Computed values

| compound | symmetry | method | remark | result |
|---|---|---|---|---|
| CrPbInF$_{6}$ | P3 | r²SCAN+rVV10 | another spin order may be lower | net magnetic moment 3.00 μB per formula unit |
| Bi$_{2}$OS$_{2}$ | P4/nmm | r²SCAN+rVV10 | - | total magnetic moment 0.00 μB/formula unit |
| Ag$_{3}$GeF$_{7}$ | Cm | r2SCAN meta-GGA | - | net magnetic moment 0.00 μB per formula unit |
| Ti$_{2}$NiNaO$_{6}$ | C222 | r2SCAN meta-GGA | another spin order may be lower | total spin moment 3.0 μB/formula unit |
| YCu3O6 | C2/c | r²SCAN+U | - | magnetic moment 0.00 μB per formula unit |
| Fe$_{2}$ZnSe$_{4}$ | I-4 | r²SCAN+rVV10 | - | total magnetic moment 0.00 μB/formula unit |
| Ga$_{3}$CuFe$_{2}$ | P4/mmm | BEEF-vdW | another spin order may be lower | magnetic moment 0.76 μB per formula unit |
| cubic barium ruthenium trioxide | - | r2SCAN meta-GGA | - | magnetic moment 2.14 μB per formula unit |
| FeCuAgO$_{2}$ | Pnma | r2SCAN meta-GGA | - | magnetic moment 0.00 μB per formula unit |
| BeZnTe$_{2}$ | I-42d | HSEsol | - | net magnetic moment 0.00 μB per formula unit |
| magnesium metagermanate | Cc | r2SCAN meta-GGA | - | total magnetic moment 0.00 μB/formula unit |
| AlScP | P3m1 | r²SCAN+rVV10 | - | net magnetic moment 0.00 μB/formula unit |